DFT results

TaNbSbO₇F (space group Amm2)
functional: HSE06
mean interatomic distance between tantalum and its 7 nearest neighbouring atoms: 2.025 Å